{"formula": "Sr2Pd4SnSb3", "sg": "P-4m2", "case": "Sn-119 Mossbauer data", "xc": "r2SCAN meta-GGA", "Sn Mössbauer isomer shift with respect to CaSnO3 or SnO2 [mm/s]": 2.07, "quadrupolar splitting for Sn [mm/s]": 1.40, "Vzz at the Sn nucleus [×10²¹ V/m²]": -16.9, "EFG asymmetry parameter η at the Sn site": 0.00}
{"formula": "YCuS2", "sg": "P63/mmc", "case": "(0001) surface", "xc": "r2SCAN meta-GGA", "surface energy per unit area [J m⁻²]": 0.19}
{"formula": "film of Ag(111) on β-gallia-type Ga2O3(100)", "xc": "r2SCAN+rVV10", "film–substrate separation [Å]": 2.61}
{"formula": "Zr2V2C3", "sg": "C2/m", "case": "(001) face", "xc": "r2SCAN meta-GGA", "electron work function [eV]": 3.95}
{"formula": "YRh2Zn3", "sg": "P6/mmm", "xc": "r2SCAN meta-GGA", "rigidity modulus [GPa]": 48.2, "elastic modulus [GPa]": 129, "Poisson's coefficient ν": 0.34, "density [g cm⁻³]": 8.23, "hydrostatic bulk modulus [GPa]": 130, "AU": 0.32}
{"formula": "BaAu2Bi2", "sg": "P4/nmm", "xc": "r2SCAN+rVV10", "interband contribution to ε2 at 3 eV": 14, "interband contribution to ε2 at 5 eV": 7.1}
{"formula": "C12H14CaN8", "sg": "P2_1/c", "xc": "r2SCAN+rVV10", "N–H nearest-neighbor distance [Å]": 1.02, "C–H nearest-neighbor distance [Å]": 1.08, "C–N nearest-neighbor distance [Å]": 1.32, "Ca–N nearest-neighbor distance [Å]": 2.46}
{"formula": "Ba6SbTe2I3", "sg": "C2/m", "xc": "r2SCAN+rVV10", "E_form [eV/atom]": -1.82}
{"formula": "AgPdO3", "sg": "Cmmm", "xc": "r2SCAN meta-GGA", "real permittivity ε′ at 633 nm": 8.1, "imaginary part of the dielectric function at 633 nm": 11}
{"formula": "MgYAu2", "sg": "P6_3/mmc", "case": "(10-10) face, 8.0 Å film", "xc": "DFT-LDA", "remark": "doubtful: it includes the strain energy of another functional's geometry", "surface energy per unit area [J m⁻²]": 1.89}
{"formula": "Sc4PdAu2Zn", "sg": "R-3m", "xc": "r2SCAN meta-GGA", "per-atom electron population of the occupied Sc(3d) states": 1.9, "normalized first moment of the occupied Sc 3d projected density of states about EF [eV]": -2.21, "per-atom electron population of the occupied Pd(4d) states": 9.3, "normalized first moment of the occupied Pd 4d projected density of states about EF [eV]": -3.50, "per-atom electron population of the occupied Au(5d) states": 9.6, "normalized first moment of the occupied Au 5d projected density of states about EF [eV]": -5.35}
{"formula": "KNaPuF6", "sg": "P-31c", "xc": "r2SCAN meta-GGA", "energy above the ground-state hull [meV per atom]": 95, "cohesive energy Ec [eV/atom]": 4.65, "density [g cm⁻³]": 4.18, "formation energy E_f calculated with spin–orbit coupling (SOC) [eV/atom]": -3.506}